Simulation summary

B22P3S4 (space group P-3m1) by r²SCAN => volume of the unit cell 604.9 Å³, number of formula units Z 2
SSe2Sr3 (space group Immm) by PBEsol => volume of the unit cell 344.1 Å³, number of atoms in the cell 12
As2CuO2Y3 (space group P63mc) by r²SCAN+rVV10 => unit cell volume (Z = 2) 287.5 Å³
barium strontium osmium oxide Ba2SrOsO6 (space group I4/m) by r²SCAN => cell volume 312.6 Å³, number of atoms in the cell 20
FrAgCu2Te2 (space group C2/m) by PBEsol => unit cell volume 423.3 Å³, number of formula units Z 2
Ag-Au-Cu-In compound AgAuCu3In (space group P3m1) by PET-OMat-S (machine-learned potential) => unit cell volume (6 atoms) 92.45 Å³
barium titanium oxide Ba6TiO8 (space group Fm-3m) by rigid-ion Morse (force field) => unit-cell volume 1231 Å³, number of formula units Z 4
Cl (space group Cmce) by PET-OMat-S+D3(BJ) (machine-learned potential) => cell volume (8 atoms) 213.2 Å³, volume per atom 26.65 Å³
titanium nickel germanide TiNiGe (space group Pnma) by vdW-DF-cx => cell volume 165.5 Å³, number of formula units Z 4, volume per atom 13.79 Å³
Se5Sn3Te (space group R3) by LDA => unit cell volume (hexagonal axes, Z = 3) 691.3 Å³, volume per atom 25.61 Å³
GeI6RbSb (space group P312) by SevenNet-0 (machine-learned potential) => unit cell volume (9 atoms) 446.6 Å³
BiCuSCl2 (space group Cmcm) by HSE06 => conventional cell volume 448.4 Å³, number of atoms in the cell 20